Simulation summary

BaAgTeF (space group P4/nmm), V on Ag's site, in the growth that favours it most by r2SCAN+rVV10 with HSE06 band edges → formation energy with Fermi level at valence band top (charge +2) 0.06 eV, formation energy with Fermi level at valence band top (charge +1) 0.17 eV, formation energy with Fermi level at valence band top (charge 0) 1.57 eV, formation energy with Fermi level at valence band top (charge -1) 3.62 eV, formation energy with Fermi level at valence band top (charge -2) 6.37 eV, formation energy with Fermi level at valence band top (charge -3) 9.31 eV
BaCaZnP2 (space group Cmc2_1, no. 36), carbon at the phosphorus position, 4a site (0, 0.16, 0.55), most favorable growth conditions for the defect by r2SCAN+rVV10 with HSE06 band edges → formation energy with Fermi level at valence band top (charge +1) 2.95 eV, formation energy with Fermi level at valence band top (charge 0) 2.75 eV, formation energy with Fermi level at valence band top (charge -1) 3.26 eV
ordered Cd0.75Zn0.25O (space group Pmn2_1, no. 31), oxygen-site vacancy, Wyckoff site 4b, x = 0.23, y = 0.68, z = 0.6, growth conditions minimizing the defect formation energy by r2SCAN with HSE06 band edges (remark: further charges may be stable) → formation energy with Fermi level at valence band top (charge +2) -1.99 eV, formation energy with Fermi level at valence band top (charge 0) 0.28 eV
SrBi6O4(PO4)4 (space group P-1), interstitial H, in the growth that favours it most by r2SCAN with HSE06 band edges → formation energy with Fermi level at valence band top (charge +1) -1.71 eV, formation energy with Fermi level at valence band top (charge -1) 5.51 eV
Hg2ZnTe3 (space group Cc, no. 9), hydrogen interstitial defect, at the chemical potential limit most favorable to the defect by r2SCAN+rVV10 with HSE06 band edges → formation energy with Fermi level at valence band top (charge +1) 1.10 eV, formation energy with Fermi level at valence band top (charge 0) 1.76 eV, formation energy with Fermi level at valence band top (charge -1) 2.92 eV
alpha-BaHf(PO4)2, potassium at the barium position, at the chemical potential limit most favorable to the defect by r2SCAN with HSE06 band edges (remark: further charges may be stable) → formation energy with Fermi level at valence band top (charge 0) 1.54 eV, formation energy with Fermi level at valence band top (charge -1) 3.21 eV
BiInTe2 (space group R3m, no. 160), tellurium-site vacancy, 3a site (0, 0, 0.59), most favorable growth conditions for the defect by r2SCAN+rVV10 with HSE06 band edges (remark: further charges may be stable; The perfect crystal gains by a distortion that a defect or a carrier set off in another calculation, so it is probably unstable at 0 K, and these numbers are for the undistorted form) → formation energy with Fermi level at valence band top (charge +2) 1.51 eV, formation energy with Fermi level at valence band top (charge +1) 1.41 eV, formation energy with Fermi level at valence band top (charge 0) 1.02 eV
Ca2Ti3O8 (space group C2/m, no. 12), titanium self-interstitial, at the chemical potential limit most favorable to the defect by r2SCAN with HSE06 band edges (remark: further charges may be stable) → formation energy with Fermi level at valence band top (charge +4) -12.55 eV, formation energy with Fermi level at valence band top (charge +3) -9.13 eV
Hf3SnO8 (space group P2, no. 3), tin-site vacancy, at the chemical potential limit most favorable to the defect by r2SCAN with HSE06 band edges → formation energy with Fermi level at valence band top (charge +4) 3.24 eV, formation energy with Fermi level at valence band top (charge +3) 3.90 eV, formation energy with Fermi level at valence band top (charge +1) 6.13 eV, formation energy with Fermi level at valence band top (charge 0) 7.91 eV, formation energy with Fermi level at valence band top (charge -3) 13.25 eV, formation energy with Fermi level at valence band top (charge -4) 15.30 eV
cristobalite-type GeO2 (space group P4_12_12, no. 92), hydrogen interstitial defect, at the chemical potential limit most favorable to the defect by r2SCAN with HSE06 band edges → formation energy with Fermi level at valence band top (charge +1) -2.50 eV, formation energy with Fermi level at valence band top (charge -1) 6.85 eV
Ca3Al2Si3O12 (space group Ia-3d), B on Si's site, in the growth that favours it most by r2SCAN with HSE06 band edges (remark: further charges may be stable) → formation energy with Fermi level at valence band top (charge +1) 1.37 eV, formation energy with Fermi level at valence band top (charge 0) 2.58 eV, formation energy with Fermi level at valence band top (charge -1) 4.46 eV
Sr2TiO(PO4)2 (space group Cc, no. 9), oxygen-site vacancy, 4a site (0.0, 0.21, 0.0), most favorable growth conditions for the defect by r2SCAN with HSE06 band edges (remark: further charges may be stable) → formation energy with Fermi level at valence band top (charge +2) -6.06 eV, formation energy with Fermi level at valence band top (charge +1) -2.73 eV
PbZrO3 (space group Amm2), O vacancy, site 4e at 0.5 0.23 0.15, in the growth that favours it most by r2SCAN with HSE06 band edges (remark: further charges may be stable; By its imaginary polar vibration the perfect crystal would distort at 0 K, and these numbers are for the undistorted form) → formation energy with Fermi level at valence band top (charge +2) -3.08 eV, formation energy with Fermi level at valence band top (charge +1) -0.16 eV, formation energy with Fermi level at valence band top (charge 0) 2.58 eV, formation energy with Fermi level at valence band top (charge -1) 6.25 eV, formation energy with Fermi level at valence band top (charge -2) 9.54 eV
Ca2Bi2O5 (space group P2_1/c, no. 14), bismuth-site vacancy, at the chemical potential limit most favorable to the defect by r2SCAN with HSE06 band edges (remark: By its imaginary polar vibration the perfect crystal would distort at 0 K, and these numbers are for the undistorted form) → formation energy with Fermi level at valence band top (charge +1) 2.44 eV, formation energy with Fermi level at valence band top (charge -1) 3.17 eV, formation energy with Fermi level at valence band top (charge -2) 3.83 eV, formation energy with Fermi level at valence band top (charge -3) 4.89 eV
CdIn4As4S (space group R3m), O on As's site, site 3a at 0 0 0.95, in the growth that favours it most by r2SCAN+rVV10 with HSE06 band edges → formation energy with Fermi level at valence band top (charge +1) 0.95 eV, formation energy with Fermi level at valence band top (charge 0) 1.42 eV
C16H16O5S (space group P-1, no. 2), nitrogen at the oxygen position, Wyckoff 2i, x = 0.38, y = 0.75, z = 0.55, at equilibrium with the decomposition phases by r2SCAN+rVV10 with HSE06 band edges → formation energy with Fermi level at valence band top (charge +1) 1.41 eV, formation energy with Fermi level at valence band top (charge 0) 1.32 eV, formation energy with Fermi level at valence band top (charge -1) 4.13 eV
Ca3AlP3 (space group Pnma, no. 62), phosphorus self-interstitial, at the chemical potential limit most favorable to the defect by r2SCAN with HSE06 band edges (remark: further charges may be stable) → formation energy with Fermi level at valence band top (charge +3) 0.44 eV, formation energy with Fermi level at valence band top (charge +2) 0.70 eV, formation energy with Fermi level at valence band top (charge +1) 1.04 eV, formation energy with Fermi level at valence band top (charge 0) 1.86 eV, formation energy with Fermi level at valence band top (charge -1) 2.95 eV
SrCuAs (space group P63/mmc), As vacancy, in the growth that favours it most by r2SCAN with HSE06 band edges (remark: further charges may be stable) → formation energy with Fermi level at valence band top (charge +2) 2.99 eV, formation energy with Fermi level at valence band top (charge +1) 2.22 eV, formation energy with Fermi level at valence band top (charge 0) 2.73 eV
Hg2As3Br (space group C2/c, no. 15), hydrogen interstitial defect, at the chemical potential limit most favorable to the defect by r2SCAN+rVV10 with HSE06 band edges → formation energy with Fermi level at valence band top (charge +1) 0.47 eV, formation energy with Fermi level at valence band top (charge -1) 3.00 eV
CuPt2S4 (space group P2/m, no. 10), arsenic at the sulfur position, 2n position, fractional coordinates 0.24, 0.5, 0.78, growth limit with the lowest E_form for this defect by r2SCAN with HSE06 band edges → formation energy with Fermi level at valence band top (charge 0) 1.53 eV, formation energy with Fermi level at valence band top (charge -1) 1.56 eV
SbAsTeSe2 (space group R3m, no. 160), fluorine at the tellurium position, at the chemical potential limit most favorable to the defect by r2SCAN+rVV10 with HSE06 band edges (remark: further charges may be stable) → formation energy with Fermi level at valence band top (charge +1) 0.96 eV, formation energy with Fermi level at valence band top (charge -1) 1.92 eV
CdGaPS (space group R3m, no. 160), oxygen at the phosphorus position, at the chemical potential limit most favorable to the defect by r2SCAN with HSE06 band edges → formation energy with Fermi level at valence band top (charge +1) 0.89 eV, formation energy with Fermi level at valence band top (charge 0) 2.64 eV, formation energy with Fermi level at valence band top (charge -1) 3.87 eV, formation energy with Fermi level at valence band top (charge -2) 6.99 eV
3R-MoSeS (space group R3m), Cr on Mo's site, in the growth that favours it most by r2SCAN+rVV10 with HSE06 band edges → formation energy with Fermi level at valence band top (charge 0) 0.92 eV, formation energy with Fermi level at valence band top (charge -1) 1.73 eV, formation energy with Fermi level at valence band top (charge -2) 3.03 eV, formation energy with Fermi level at valence band top (charge -3) 4.80 eV
Zn3O(SO4)2 (space group P2_1/m, no. 11), copper interstitial defect, at the chemical potential limit most favorable to the defect by r2SCAN with HSE06 band edges (remark: further charges may be stable) → formation energy with Fermi level at valence band top (charge +2) -3.38 eV, formation energy with Fermi level at valence band top (charge +1) -1.37 eV, formation energy with Fermi level at valence band top (charge 0) 3.31 eV, formation energy with Fermi level at valence band top (charge -1) 7.14 eV